We ran r²SCAN on Hf4TlC2Bi3 (P-3m1) and found that its density is 11.38 g/cm³, its cohesive energy is 5.53 eV/atom and its states at Fermi level is 0.31 per eV per atom.
We ran HSE06 on orthorhombic Sr3GeH2 (Cmcm, #63) and found that its density is 3.654 g/cm³, its mean distance to the nearest neighbour is 2.575 Å, its lattice constant a is 9.424 Å, its lattice constant b is 12.46 Å, its lattice constant c is 5.224 Å and its mean distance from the Ge site to its 8 nearest neighbours is 3.441 Å.
We ran r2SCAN+U on rhombohedral Pd3Zn2O8 (R-3m, #166) (nonmagnetic calculation) and found that its density is 6.55 g/cm³.
When V2PdC (P63/mmc) is calculated with r²SCAN, the density is 7.80 g/cm³, the energy above competing phases is 23 meV/atom, the cohesive energy is 5.75 eV/atom and the states at Fermi level is 0.75 per eV per atom.
When amorphous Ge–As–Se (34 at.% Ge, 29 at.% As and 37 at.% Se) is calculated with r2SCAN+rVV10 (remark: a learned potential made the glass), the density is 4.704 g/cm³, the Young's modulus is 30.735 GPa, the mean coordination is 2.980, the mean bond length is 2.452 Å and the formation energy is -0.052 eV/atom.
When rhombohedral RhNiBa2 (R3m, #160) is calculated with r2SCAN+rVV10, the density is 5.49 g/cm³, the energy above competing phases is -2 meV/atom, the cohesive energy is 3.94 eV/atom and the states at Fermi level is 0.33 per eV per atom.
When amorphous Ti59Al18Zr18Si5 oxide is calculated with r2SCAN+rVV10 (remark: a learned potential made the glass), the density is 3.98 g/cm³.
When inverse Heusler CoMn2Ge (F-43m, #216) (uniaxial strain ε = +3.6% along [110]) is calculated with PBEsol (remark: doubtful), the density is 8.768 g/cm³, the mean distance to the nearest neighbour is 2.427 Å, the shortest distance from Mn to its first shell of neighbours is 2.425 Å, the longest distance from Mn to its first shell of neighbours is 2.493 Å and the mean transverse strain is -0.990 %.
We ran r2SCAN+rVV10 on amorphous Ge–Se–S (37 at.% Ge, 13 at.% Se and 50 at.% S) (remark: a learned potential made the glass) and found that its density is 3.29 g/cm³.
When rhombohedral La7B (R-3m, #166) is calculated with r²SCAN, the density is 5.67 g/cm³, the cohesive energy is 4.18 eV/atom and the states at Fermi level is 1.013 per eV per atom.
When orthorhombic Sr2Sb2O7 (Imma, #74) is calculated with r²SCAN, the density is 5.87 g/cm³, the energy above competing phases is -52 meV/atom and the cohesive energy is 4.93 eV/atom.
When rhombohedral Al4MgAs4Se (R3m, #160) is calculated with r²SCAN, the density is 3.611 g/cm³, the mean distance to the nearest neighbour is 2.463 Å, the lattice constant a is 4.035 Å, the lattice constant c is 49.98 Å and the mean distance from the Mg site to its 4 nearest neighbours is 2.564 Å.